Computed values

HSE06+SOC run on In₃AgSe₅ (space group P1, triclinic), conduction electrons finished: Seebeck coefficient at 300 K and a carrier concentration of 1e+18 cm⁻³ = -238 μV K⁻¹, Seebeck coefficient at 300 K and a carrier concentration of 1e+19 cm⁻³ = -86 μV K⁻¹, Seebeck coefficient at 300 K and a carrier concentration of 1e+20 cm⁻³ = -24 μV K⁻¹
HSE06+SOC run on AlAgO₂ (space group P6₃/mmc, hexagonal), conduction electrons finished: Seebeck coefficient at 300 K and a carrier concentration of 1e+18 cm⁻³ = -438 μV K⁻¹, Seebeck coefficient at 300 K and a carrier concentration of 1e+19 cm⁻³ = -245 μV K⁻¹, Seebeck coefficient at 300 K and a carrier concentration of 1e+20 cm⁻³ = -90 μV K⁻¹